Task: estimate the MACE-MPA-0 (machine-learned potential) result for neutral V_{Ba} (14-fold site) in Ba₃Al₅ (P6₃/mmc) (32-atom host supercell, Al-rich regime).
Answer: energy of formation 1.41 eV

Task: estimate the HSE06+SOC result for holes in NaPTeO5 (P-1).
Answer: peak thermoelectric power factor per relaxation time at 300 K 11 ×10¹⁰ W/(m K² s), peak thermoelectric power factor per relaxation time at 600 K 20 ×10¹⁰ W/(m K² s) and peak thermoelectric power factor per relaxation time at 900 K 26 ×10¹⁰ W/(m K² s)